Computed values

According to r²SCAN, T2-MgAl2C2 has a cell volume V (5 atoms) of 56.95 Å³ and a volume per atom of 11.39 Å³. According to r²SCAN, Li6PdBr6Cl2 (space group I4/mmm) has a unit cell volume of 630.6 Å³ and a number of formula units Z of 2. According to r2SCAN+rVV10, N3S3F3 (space group R-3) has a unit cell volume (hexagonal axes) of 804.1 Å³ and a number of formula units Z of 6. At the r²SCAN level, CsLiCd3O4 (space group Cm) shows a unit cell volume of 287.6 Å³ and a number of atoms in the cell of 18. At the r²SCAN level, B4C (space group Cmc2_1) shows a conventional cell volume (60 atoms) of 433.8 Å³ and a volume per atom of 7.230 Å³. According to r2SCAN+rVV10, Cs2HfGe2O6 (space group R-3m) has a volume of the conventional unit cell (hexagonal axes) of 534.9 Å³, a number of atoms in the cell of 33 and a volume per atom of 16.21 Å³. According to PET-OMAD-S (machine-learned potential), Ti2NbAl2 (space group Amm2) has a unit cell volume of 162.3 Å³ and a number of formula units Z of 2. At the r2SCAN+U level, Cu32Hg15CrO64 (space group I-4) shows a volume of the conventional unit cell of 2453 Å³, a number of formula units Z of 2 and a volume per atom of 10.95 Å³.